Task: estimate the r2SCAN with HSE06 band edges result for a vacant O site (Va(O)) in monoclinic In8Ba8O19 (Cm, no. 8) (Wyckoff 4b, (x, y, z) = (0.22, 0.11, 0.26)) (remark: further charges may be stable; Its formation energy is below zero at every Fermi level, so either the crystal takes up this defect in bulk, or a competing phase that would limit it isn't listed).
Answer: transition level above valence band (+2/+1) 0.30 eV, transition level below conduction band (+2/+1) 2.21 eV, transition level above valence band (+1/0) 0.91 eV, transition level below conduction band (+1/0) 1.60 eV, transition level above valence band (0/-2) 2.31 eV and transition level below conduction band (0/-2) 0.20 eV

Task: estimate the DD-RSH-CAM result for a vacant I site (Va(I)) in monoclinic hafnium tetraiodide (C2/c, no. 15) (8f site at (0.05, 0.37, 0.12)).
Answer: transition level above valence band (+1/0) 2.29 eV, transition level below conduction band (+1/0) 1.29 eV, transition level above valence band (0/-1) 3.04 eV and transition level below conduction band (0/-1) 0.54 eV

Q: What does HSE06 give for a S substitutional on F (S(F)) in monoclinic tin(II) monofluorophosphate (P2_1/c, no. 14)?
A: The transition level above valence band (+1/-1) is 1.36 eV and the transition level below conduction band (+1/-1) is 3.10 eV.

Task: estimate the r2SCAN with HSE06 band edges result for a vacant Be site (Va(Be)) in rhombohedral beryllium sulfide (R3m, no. 160) (Wyck. 3a, frac. coords. 0 0 0.68) (remark: further charges may be stable).
Answer: transition level above valence band (-1/-2) 1.85 eV and transition level below conduction band (-1/-2) 2.25 eV